Y6Ga2Al (Immm) | DFT-r2SCAN | average volume per atom: 27.2 Å3/atom